DFT results

[the bands' velocities (r2SCAN, with PBEsol's spin-orbit correction)] Nb1 Re4 Ta5 [P4/mmm, no. 123], spin-orbit: if heavy: unscreened free-carrier plasma energy (r2SCAN meta-GGA, any SOC correction included) = 4.84 eV
[the bands' velocities (r2SCAN, with PBEsol's spin-orbit correction)] Hf1 Os1 [Pm3̄m, no. 221]: unscreened free-carrier plasma energy (r2SCAN meta-GGA, any SOC correction included) = 3.71 eV
[the bands' velocities (r2SCAN, with PBEsol's spin-orbit correction)] Nb1 Se1 Ta1 [P4/nmm, no. 129]: unscreened free-carrier plasma energy (r2SCAN meta-GGA, any SOC correction included) = 2.89 eV
[the bands' velocities (r2SCAN, with PBEsol's spin-orbit correction)] Pb3 Zr5 [P6₃/mcm, no. 193]: unscreened free-carrier plasma energy (r2SCAN meta-GGA, any SOC correction included) = 2.39 eV